Simulation summary

1. T2-Al$_2$MgC$_2$ (space group P$\bar{3}$m1, #164), point defect Sc$_\text{Mg}$: HSE06 (remark: further charges may be stable) transition level ε(0/1+) measured from the VBM 2.12 eV, transition level ε(0/1+) measured down from the CBM 0.37 eV
2. stibnite diantimony trisulfide (space group Pnma, #62), point defect Sb$_\text{i}$: r2SCAN+rVV10 with HSE06 band edges transition level ε(1+/3+) measured from the VBM 0.91 eV, transition level ε(1+/3+) measured down from the CBM 0.92 eV, transition level ε(1-/1+) measured from the VBM 1.30 eV, transition level ε(1-/1+) measured down from the CBM 0.52 eV
3. ordered Cd$_{0.5}$Zn$_{0.5}$Se (space group R3m, #160), point defect V$_\text{Zn}$: r2SCAN+rVV10 with HSE06 band edges transition level ε(2-/1-) measured from the VBM 0.74 eV, transition level ε(2-/1-) measured down from the CBM 0.98 eV
4. TaAgS$_3$ (space group Cmcm, #63), point defect Cl$_\text{S}$, 4c (0, 0.9, 0.25): HSE06 transition level ε(0/1+) measured from the VBM 0.36 eV, transition level ε(0/1+) measured down from the CBM 0.03 eV
5. stannite CdAg$_2$GeSe$_4$, point defect V$_\text{Ag}$: HSE06 transition level ε(1-/0) measured from the VBM 0.05 eV, transition level ε(1-/0) measured down from the CBM 0.82 eV
6. O$_{66.67}$Ti$_{33.33}$ glass, point defect Sb$_\text{Ti}$, site-averaged: HSE06 (remark: this method failed its lab check; a learned potential made the glass) transition level ε(0/1+) measured from the VBM 3.58 eV, transition level ε(0/1+) measured down from the CBM 0.66 eV, transition level ε(1-/0) measured from the VBM 2.56 eV, transition level ε(1-/0) measured down from the CBM 1.68 eV, transition level ε(1-/1+) measured from the VBM 3.07 eV, transition level ε(1-/1+) measured down from the CBM 1.17 eV
7. AlHg$_2$CuTe$_4$ (space group Pmn2$_1$, #31), point defect N$_\text{Te}$, site at 0 0.14 0.65, multiplicity 2, Wyckoff letter a: r2SCAN+rVV10 with HSE06 band edges transition level ε(1-/0) measured from the VBM 0.03 eV, transition level ε(1-/0) measured down from the CBM 0.98 eV
8. hexagonal lanthanum sesquioxide (space group P$\bar{3}$m1, #164), (O$_\text{i}$–Ge$_\text{La}$) defect complex: PBE0 (remark: the host may rearrange around Ge_La–O_i(-3)) transition level ε(3-/1-) measured from the VBM 4.08 eV
9. Ga7AlSb8 (space group F-43m), Si on Ga's site, site 4a at 0 0 0: DD-RSH-CAM transition level ε(0/1+) measured from the VBM 1.03 eV, transition level ε(0/1+) measured down from the CBM 0.00 eV
10. BiAgSCl$_2$ (space group Cmcm, #63), point defect Sn$_\text{Bi}$: HSE06 transition level ε(1-/0) measured from the VBM 0.00 eV, transition level ε(1-/0) measured down from the CBM 1.96 eV
11. HgCdO2 (space group R-3m), In on Cd's site: DD-RSH-CAM transition level ε(0/1+) measured from the VBM 2.79 eV, transition level ε(0/1+) measured down from the CBM 0.07 eV
12. CuAu-type copper indium disulfide, point defect Sn$_\text{In}$: r2SCAN with HSE06 band edges transition level ε(0/1+) measured from the VBM 1.10 eV, transition level ε(0/1+) measured down from the CBM 0.02 eV